Calculated properties

* SrSnSi$_3$O$_9$ (0001) surface in P$\bar{6}$c2, top layer a half layer of SrSn, then 3 O: r2SCAN meta-GGA shift of the outer Sr atoms toward the vacuum, relative to the slab midplane -0.69 Å, shift of the outer Sn atoms toward the vacuum, relative to the slab midplane 0.06 Å
* Ti$_4$NbBi$_4$ (100) surface in I4/m, top layer Bi, then Ti: r2SCAN meta-GGA shift of the outer Bi atoms toward the vacuum, relative to the slab midplane -0.01 Å
* Ca$_5$Ga$_2$N$_4$ (010) surface in Cmce, top layer a half layer of Ca, then N and Ga: r2SCAN meta-GGA shift of the outer Ca atoms toward the vacuum, relative to the slab midplane 0.07 Å
* NaCl-type yttrium monosulfide (111) surface, top layer a half layer of S, then Y: r2SCAN meta-GGA shift of the outer S atoms toward the vacuum, relative to the slab midplane -0.09 Å
* La$_{21}$Mn$_8$C$_{12}$Sb$_7$ (110) surface in Fm$\bar{3}$m, top layer 2 Sb, then 2 La and 4 La: r2SCAN meta-GGA shift of the outer Sb atoms toward the vacuum, relative to the slab midplane -0.35 Å
* TlNO3-III in Pnma, (100) surface, ending in O over O and NO2: r2SCAN meta-GGA shift of the outer O atoms toward the vacuum, relative to the slab midplane -0.01 Å
* C24H22Na2O12P4 in P-1, (001) surface, ending in Na over O: r²SCAN+rVV10 shift of the outer Na atoms toward the vacuum, relative to the slab midplane -0.33 Å
* HfZrCuSi4 in Cmcm, (110) surface, ending in Hf over Si: r2SCAN meta-GGA shift of the outer Hf atoms toward the vacuum, relative to the slab midplane -0.23 Å
* Y2AgAuS4 in P-6m2, (11-20) surface, ending in Y2AgAuS4 over Y2AgAuS4: r²SCAN+rVV10 shift of the outer Ag atoms toward the vacuum, relative to the slab midplane -0.41 Å, shift of the outer Y atoms toward the vacuum, relative to the slab midplane -0.29 Å, shift of the outer S atoms toward the vacuum, relative to the slab midplane 0.00 Å, shift of the outer Au atoms toward the vacuum, relative to the slab midplane -0.30 Å
* magnesium chromate (112) surface in Cmcm, top layer O, then O, O and CrO: r2SCAN meta-GGA shift of the outer O atoms toward the vacuum, relative to the slab midplane 0.39 Å
* BaBi$_2$O$_4$ (201) surface in C2/m, top layer Bi, then O: r²SCAN+rVV10 shift of the outer Bi atoms toward the vacuum, relative to the slab midplane -0.01 Å
* B2 PdBe (100) surface, top layer a half layer of Be, then Pd: r2SCAN meta-GGA shift of the outer Be atoms toward the vacuum, relative to the slab midplane -0.33 Å
* double perovskite Ca$_2$CrSbO$_6$ (010) surface, top layer 2 O, then Ca: r²SCAN+U shift of the outer O atoms toward the vacuum, relative to the slab midplane -0.16 Å
* Y$_6$NiIn$_2$ (10$\bar{1}$0) surface in P$\bar{6}$2m, top layer Y, then In: r2SCAN meta-GGA shift of the outer Y atoms toward the vacuum, relative to the slab midplane -0.20 Å
* B20 ruthenium monosilicide (100) surface, top layer Ru, then Si: r2SCAN meta-GGA shift of the outer Ru atoms toward the vacuum, relative to the slab midplane -0.20 Å
* PrMn$_2$Si$_2$ (101) surface in I4/mmm, top layer a half layer of Pr, then Mn: r2SCAN meta-GGA shift of the outer Pr atoms toward the vacuum, relative to the slab midplane -0.23 Å